Computed values

SmBO3 (P-1, #2) by DFT-r2SCAN → elastic constant (C44) 37.7 GPa, elastic constant (C55) 63.2 GPa, elastic constant (C66) 45.2 GPa, elastic constant (C14) -0.1 GPa, elastic constant (C15) -45.9 GPa, elastic constant (C16) -49.5 GPa
Cu2Mn2Sr3As4 (P-3m1, #164) by DFT-r2SCAN → elastic constant (C11) 130 GPa, elastic constant (C12) 35.8 GPa, elastic constant (C13) 28.9 GPa, elastic constant (C33) 103 GPa, elastic constant (C44) 40.3 GPa, elastic constant (C14) 3.9 GPa
Er2SiO4Se (Pbcm, #57) by DFT-r2SCAN → elastic constant (C11) 218 GPa, elastic constant (C12) 83.6 GPa, elastic constant (C13) 60.4 GPa, elastic constant (C22) 249 GPa, elastic constant (C23) 70.0 GPa, elastic constant (C33) 230 GPa
Al2SrTe2Se2 (Cccm, #66) by r2SCAN+rVV10 → elastic constant (C44) 4.4 GPa, elastic constant (C55) 13.2 GPa, elastic constant (C66) 24.5 GPa